Calculated properties

Task: estimate the r²SCAN with HSE06 band edges result for a magnesium-for-silicon substitution (Mg(Si)) in sinoite (Si2ON2) (in the growth that favours it most).
Answer: formation energy with Fermi level at valence band top (charge +4) 5.14 eV, formation energy with Fermi level at valence band top (charge +2) 5.70 eV, formation energy with Fermi level at valence band top (charge 0) 6.41 eV, formation energy with Fermi level at valence band top (charge -1) 7.24 eV and formation energy with Fermi level at valence band top (charge -2) 9.76 eV

Task: estimate the r²SCAN with HSE06 band edges result for a vacancy on the silver sublattice (V(Ag)) in tetragonal AgCuAl2Se4 (I-42m, tetragonal) (in the growth that favours it most).
Answer: formation energy with Fermi level at valence band top (charge 0) 0.37 eV and formation energy with Fermi level at valence band top (charge -1) 0.51 eV

Task: estimate the r²SCAN+rVV10 with HSE06 band edges result for interstitial H in MoSeS (P-6m2) (in the growth that favours it most).
Answer: formation energy with Fermi level at valence band top (charge +1) 0.74 eV and formation energy with Fermi level at valence band top (charge 0) 1.67 eV

Q: What does r²SCAN with HSE06 band edges give for C on O's site in tetragonal LaOF (P4/nmm) (in the growth that favours it most)?
A: The formation energy with Fermi level at valence band top (charge +4) is -7.63 eV, the formation energy with Fermi level at valence band top (charge +3) is -4.86 eV, the formation energy with Fermi level at valence band top (charge +2) is -2.36 eV, the formation energy with Fermi level at valence band top (charge +1) is 0.52 eV, the formation energy with Fermi level at valence band top (charge -1) is 6.94 eV and the formation energy with Fermi level at valence band top (charge -2) is 10.81 eV.

Q: What does r²SCAN with HSE06 band edges give for Al vacancy in Ca3AlN3 (P21/c) (in the growth that favours it most) (remark: further charges may be stable)?
A: The formation energy with Fermi level at valence band top (charge +3) is 0.72 eV, the formation energy with Fermi level at valence band top (charge +2) is 1.94 eV, the formation energy with Fermi level at valence band top (charge +1) is 3.10 eV, the formation energy with Fermi level at valence band top (charge 0) is 4.36 eV, the formation energy with Fermi level at valence band top (charge -1) is 6.26 eV and the formation energy with Fermi level at valence band top (charge -2) is 7.67 eV.

Task: estimate the r²SCAN with HSE06 band edges result for a vacancy on the sulfur sublattice (V(S)) in trigonal ordered Mg0.2Zn0.8S (P3m1, trigonal) (site 1a at 0 0 0.13, in the growth that favours it most).
Answer: formation energy with Fermi level at valence band top (charge +2) -1.41 eV, formation energy with Fermi level at valence band top (charge +1) 0.81 eV, formation energy with Fermi level at valence band top (charge 0) 2.16 eV, formation energy with Fermi level at valence band top (charge -1) 5.28 eV and formation energy with Fermi level at valence band top (charge -2) 8.62 eV

Q: What does r²SCAN with HSE06 band edges give for N on O's site in Li2O2 (P-62m) (site 2e at 0 0 0.31, in equilibrium with the phases into which the crystal would decompose)?
A: The formation energy with Fermi level at valence band top (charge +1) is 2.40 eV, the formation energy with Fermi level at valence band top (charge 0) is 3.37 eV and the formation energy with Fermi level at valence band top (charge -1) is 5.37 eV.

Task: estimate the r²SCAN with HSE06 band edges result for a chlorine-for-sulfur substitution (Cl(S)) in orthorhombic Er2HfS5 (Pnma, orthorhombic) (site 8d at 0.1 0.04 0.66, in the growth that favours it most).
Answer: formation energy with Fermi level at valence band top (charge +1) -1.13 eV and formation energy with Fermi level at valence band top (charge 0) 0.91 eV

Task: estimate the r²SCAN+rVV10 with HSE06 band edges result for P on Se's site in RbAgSe4 (P212121) (site 4a at 0.14 0.36 0.82, in the growth that favours it most).
Answer: formation energy with Fermi level at valence band top (charge +1) 1.05 eV, formation energy with Fermi level at valence band top (charge 0) 1.53 eV and formation energy with Fermi level at valence band top (charge -1) 2.57 eV

Q: What does r²SCAN with HSE06 band edges give for interstitial Hf in HfZrO4 (Cmmm) (in the growth that favours it most) (remark: further charges may be stable)?
A: The formation energy with Fermi level at valence band top (charge +4) is -12.57 eV, the formation energy with Fermi level at valence band top (charge +3) is -8.73 eV and the formation energy with Fermi level at valence band top (charge +2) is -4.92 eV.

Q: What does r²SCAN with HSE06 band edges give for a dysprosium-for-cadmium substitution (Dy(Cd)) in orthorhombic Cu2CdSnS4 (Pmn2_1, orthorhombic) (in the growth that favours it most)?
A: The formation energy with Fermi level at valence band top (charge +1) is 0.36 eV, the formation energy with Fermi level at valence band top (charge 0) is 1.48 eV and the formation energy with Fermi level at valence band top (charge -1) is 2.66 eV.

Q: What does r²SCAN with HSE06 band edges give for a vacancy on the oxygen sublattice (v(O)) in monoclinic BaV2TeO8 (P2_1/c, monoclinic) (site 4e at 0.37 0.54 0.95, in the growth that favours it most) (remark: further charges may be stable)?
A: The formation energy with Fermi level at valence band top (charge +2) is -2.94 eV and the formation energy with Fermi level at valence band top (charge +1) is -0.57 eV.

Task: estimate the r²SCAN with HSE06 band edges result for a vacancy on the copper sublattice (V(Cu)) in monoclinic Ba2Cu2Cd2S5 (C2/m, monoclinic) (in the growth that favours it most) (remark: further charges may be stable).
Answer: formation energy with Fermi level at valence band top (charge +1) 1.47 eV, formation energy with Fermi level at valence band top (charge 0) 0.93 eV and formation energy with Fermi level at valence band top (charge -1) 1.14 eV

Task: estimate the r²SCAN with HSE06 band edges result for a fluorine-for-oxygen substitution (F(O)) in triclinic CaZrGeO5 (P-1, triclinic) (site 2i at 0.28 0.37 0.6, in the growth that favours it most).
Answer: formation energy with Fermi level at valence band top (charge +1) -2.06 eV, formation energy with Fermi level at valence band top (charge 0) 2.32 eV and formation energy with Fermi level at valence band top (charge -1) 5.71 eV

Q: What does r²SCAN with HSE06 band edges give for a chlorine-for-oxygen substitution (Cl(O)) in A-type Dy2O3 (site 1a at 0 0 0, in the growth that favours it most)?
A: The formation energy with Fermi level at valence band top (charge +1) is -2.73 eV.

Q: What does r²SCAN+rVV10 with HSE06 band edges give for Er on Ca's site in Ca2Bi2Se5 (P-3m1) (in the growth that favours it most)?
A: The formation energy with Fermi level at valence band top (charge +1) is -0.79 eV and the formation energy with Fermi level at valence band top (charge 0) is 0.65 eV.

Q: What does r²SCAN with HSE06 band edges give for a chromium-for-copper substitution (Cr(Cu)) in orthorhombic CuAuIn2S4 (Fmm2, orthorhombic) (in the growth that favours it most)?
A: The formation energy with Fermi level at valence band top (charge +2) is 0.42 eV, the formation energy with Fermi level at valence band top (charge +1) is 0.79 eV and the formation energy with Fermi level at valence band top (charge 0) is 2.09 eV.

Task: estimate the r²SCAN with HSE06 band edges result for Si on P's site in CaAgP (P-62m) (site 1a at 0 0 0, in the growth that favours it most).
Answer: formation energy with Fermi level at valence band top (charge 0) 0.62 eV and formation energy with Fermi level at valence band top (charge -1) 0.65 eV

Q: What does r²SCAN+rVV10 with HSE06 band edges give for I on Se's site in Si2Se (Cmcm) (in the growth that favours it most)?
A: The formation energy with Fermi level at valence band top (charge +1) is 1.47 eV and the formation energy with Fermi level at valence band top (charge 0) is 1.92 eV.

Q: What does r²SCAN with HSE06 band edges give for Si vacancy in CaZrSi2O7 (C2) (in the growth that favours it most)?
A: The formation energy with Fermi level at valence band top (charge -2) is 11.81 eV, the formation energy with Fermi level at valence band top (charge -3) is 15.40 eV and the formation energy with Fermi level at valence band top (charge -4) is 18.50 eV.

Q: What does r²SCAN+rVV10 with HSE06 band edges give for a europium-for-magnesium substitution (Eu(Mg)) in rhombohedral MgGa2Se2S2 (R-3m, rhombohedral) (in the growth that favours it most)?
A: The formation energy with Fermi level at valence band top (charge +1) is -0.49 eV.

Q: What does r²SCAN with HSE06 band edges give for Ti on Sr's site in Sr2TiO(PO4)2 (Cc) (site 4a at 0 0.38 0.5, in the growth that favours it most) (remark: further charges may be stable)?
A: The formation energy with Fermi level at valence band top (charge +2) is -4.36 eV, the formation energy with Fermi level at valence band top (charge +1) is -1.75 eV and the formation energy with Fermi level at valence band top (charge 0) is 1.94 eV.

Q: What does r²SCAN+rVV10 with HSE06 band edges give for a lanthanum-for-barium substitution (La(Ba)) in GdFeO3-type BaZrS3 (in the growth that favours it most)?
A: The formation energy with Fermi level at valence band top (charge +1) is -1.81 eV and the formation energy with Fermi level at valence band top (charge 0) is -0.01 eV.

Q: What does r²SCAN with HSE06 band edges give for an aluminum-for-carbon substitution (Al(C)) in monoclinic Y4C7 (P2_1/c, monoclinic) (site 4e at 0.3 0.65 0.24, in the growth that favours it most)?
A: The formation energy with Fermi level at valence band top (charge +1) is 3.90 eV, the formation energy with Fermi level at valence band top (charge 0) is 3.40 eV and the formation energy with Fermi level at valence band top (charge -1) is 3.74 eV.

Task: estimate the r²SCAN with HSE06 band edges result for O on N's site in alpha-Si3N4 (P31c) (site 6c at 0.0 0.69 0.04, in the growth that favours it most).
Answer: formation energy with Fermi level at valence band top (charge +1) -1.38 eV and formation energy with Fermi level at valence band top (charge -1) 7.04 eV

Task: estimate the r²SCAN with HSE06 band edges result for a germanium interstitial (Ge(i)) in chalcopyrite-type ZnGeP2 (in the growth that favours it most).
Answer: formation energy with Fermi level at valence band top (charge -3) 9.91 eV and formation energy with Fermi level at valence band top (charge -4) 12.15 eV

Q: What does r²SCAN with HSE06 band edges give for a lead-for-bismuth substitution (Pb(Bi)) in α-Bi2Ti4O11 (in the growth that favours it most)?
A: The formation energy with Fermi level at valence band top (charge +1) is 0.32 eV, the formation energy with Fermi level at valence band top (charge 0) is 1.30 eV and the formation energy with Fermi level at valence band top (charge -1) is 2.08 eV.

Task: estimate the r²SCAN with HSE06 band edges result for an oxygen interstitial (O(i)) in monoclinic Sr3W2O9 (C2/c, monoclinic) (in the growth that favours it most).
Answer: formation energy with Fermi level at valence band top (charge -2) 6.76 eV

Q: What does r²SCAN with HSE06 band edges give for O on P's site in IrP2 (P21/c) (site 4e at 0.34 0.62 0.13, in the growth that favours it most) (remark: further charges may be stable)?
A: The formation energy with Fermi level at valence band top (charge +1) is 1.06 eV, the formation energy with Fermi level at valence band top (charge 0) is 1.84 eV, the formation energy with Fermi level at valence band top (charge -1) is 3.04 eV and the formation energy with Fermi level at valence band top (charge -3) is 5.83 eV.

Task: estimate the r²SCAN with HSE06 band edges result for Mg on Sc's site in ScF3 (Pm-3m) (in the growth that favours it most) (remark: further charges may be stable).
Answer: formation energy with Fermi level at valence band top (charge +1) 1.61 eV, formation energy with Fermi level at valence band top (charge 0) 1.00 eV and formation energy with Fermi level at valence band top (charge -1) 3.74 eV

Q: What does r²SCAN with HSE06 band edges give for a nitrogen interstitial (N(i)) in tetragonal BaZrN2 (P4/nmm, tetragonal) (in the growth that favours it most) (remark: further charges may be stable)?
A: The formation energy with Fermi level at valence band top (charge 0) is 2.55 eV, the formation energy with Fermi level at valence band top (charge -1) is 3.84 eV and the formation energy with Fermi level at valence band top (charge -2) is 6.71 eV.

Q: What does r²SCAN with HSE06 band edges give for S on O's site in AgPtO2 (P2/m) (site 2n at 0.41 0.5 0.77, in equilibrium with the phases into which the crystal would decompose)?
A: The formation energy with Fermi level at valence band top (charge 0) is 3.50 eV.